Calculated properties

Task: estimate the DFT (r2SCAN) result for In<sub>11</sub>La<sub>5</sub>Ni<sub>6</sub> [Cmmm].
Answer: vibrational Helmholtz free energy at 50 K 21 meV atom⁻¹, vibrational Helmholtz free energy at 100 K 15 meV atom⁻¹, vibrational Helmholtz free energy at 200 K -11 meV atom⁻¹, vibrational Helmholtz free energy at 298 K -49 meV atom⁻¹, vibrational Helmholtz free energy at 600 K -209 meV atom⁻¹ and vibrational Helmholtz free energy at 1000 K -480 meV atom⁻¹